DFT results

## Mo1 W2(001) surface in Cmcm, 8.9 Å thin film
LDA results
remark: doubtful
mean density of states in a window of roughly ±0.2 eV centred on EF: 0.859 states/eV per atom

## La6Ge3S14 in P3
r2SCAN results
electron eff. mass (ab plane): 1.4 m₀
effective electron mass in the c direction: 0.66 m₀

## Ge1 Hf2 Pt9 in P4/mmm
r2SCAN results
DOS at EF with SOC: 0.23 per eV per atom

## Na4Au2PBi in Amm2
PBEsol+D3(BJ)-ATM+SOC results
lowest zone-center optical phonon frequency (negative if imaginary): 47.86 cm^-1

## CuBr2·4H2O in P2_1/c
r2SCAN+U+rVV10 results
E_hull: 0.0 meV atom⁻¹
D_calc: 2.95 g/cm³

## Co4 Pt5 in I4/mmm
LDA+SOC results
mean density of states in a window of roughly ±0.2 eV centred on EF: 1.106 states/eV per atom
maximum spin magnetic moment on a single atom: 1.715 Bohr magnetons
maximum absolute local orbital moment: 0.056 Bohr magnetons

## Ag2 Be1 O4 Si1(112) surface in I-4
r2SCAN results
γ_surf: 0.89 J/m^2

## Cs2 H6 K1 La1 in Fm-3m
an estimate of Ce³⁺'s light (r2SCAN+U ΔSCF and a learned potential's force constants, scaled to measurement) results
est. Ce(III) 5d-to-4f transition energy in emission: 1.96 eV

## Cs2 Sn1 Zn1 in I4_1/amd
HSE06 results
calculated smallest valence-to-conduction band separation at the same k-point: 0.35 eV
calculated SOC-corrected band gap: 0.33 eV

## Ge2 Pd11 Te2 in Fd-3m
r2SCAN+rVV10 results
D_calc: 11.06 g/cm³
energy relative to the most stable decomposition products: 8 meV atom⁻¹
energy of cohesion: 4.51 eV per atom
total density of states (TDOS) at EF: 0.45 per eV per atom

## Be1 Cl6 Sb1 Tl1 in P3, sheet, 1-layer slab
EV93 results
direction-averaged hole mass mh (harmonic mean): 2.953 m₀

## anti-CdI2-type Ti2O
r2SCAN results
mean force-constant self-term for Ti: 202 N/m
mean force-constant self-term for O: 169 N/m

## TaRu in Pmma
r2SCAN results
average Ta Bader charge: 1.20 e
average Ru Bader charge: -1.20 e

## BaI2(100) (Pnma)/BiVO4(010) (C2/c) heterostructure
r2SCAN+rVV10 with HSE06 band edges results
valence band offset of BaI2 with respect to BiVO4: 1.29 eV
conduction band offset of BaI2 with respect to BiVO4: 2.05 eV

## O12 Te1 Y6 in R-3, at a temperature of 300 K
r2SCAN results
third-order force as a percentage of the second-order force for classical thermal displacements: 14
percent 4-phonon contribution to τ⁻¹ of heat-carrying phonons: 6
percentage of lattice thermal conductivity from wave-like tunnelling: 7

## Au1 Cs3 Ge4 in Pmmn
r2SCAN results
mean force-constant self-term for Cs: 23 N/m
mean force-constant self-term for Au: 78 N/m
mean force-constant self-term for Ge: 106 N/m

## Al1 Fe2 La1 in Pmma
r2SCAN results
Fermi-level density of states: 0.59 per eV per atom

## monoclinic ZrO2, defect pair of a H interstitial and a Mg dopant on a Zr site (H_i–Mg_Zr)
HSE06 results
remark: the host may rearrange around Mg_Zr–H_i(+1); shallow levels aren't counted
q_max (most positive stable charge): 1 e

## β-Si3N4, defect pair of a vacancy on the Si sublattice and a C dopant on a Si site (V_Si–C_Si)
HSE06 results
remark: C_Si–v_Si(+2) can rearrange into a lower defect; the host may rearrange around C_Si–v_Si(+2); C_Si–v_Si(+1) can rearrange into a lower defect; the host may rearrange around C_Si–v_Si(+1); C_Si–v_Si can rearrange into a lower defect
E(2+/1+) - E_VBM: 0.12 eV
E_CBM - E(2+/1+): 5.65 eV

## Fe3 H1 Na3 O23 Se6 in P1
r2SCAN results
maximum spin magnetic moment on a single atom: 4.029 Bohr magnetons

## Y2NiGeO6 in P21/c
r2SCAN+U results
ΔEf: -2.86 eV per atom

## Si1 Ti1 W1(100) surface in Pnma, 10.0 Å thin film
LDA results
remark: doubtful: it includes the strain energy of another functional's geometry
γ_surf: 3.50 J/m^2

## As1 O3 Rb3 S1 in P2_1/m
r2SCAN shifted to the HSE06 gap results
energy at which direct absorption first reaches 1 per micrometre: 4.94 eV
calculated excess of the optical onset over the energy gap: 0.29 eV
energy at which direct absorption first reaches 10 per micrometre: 5.68 eV
direct-transition absorption coefficient α(589 nm): 0.00 per μm
ideal solar cell efficiency η (thickness L = 0.5 μm, direct absorption): 0.0 %

## 1T-NiTe2 in P-3m1, (01-11) surface, ending in Te over Ni
r2SCAN+rVV10 results
Te surface-atom displacement along the outward normal, referenced to the slab center: -0.10 Å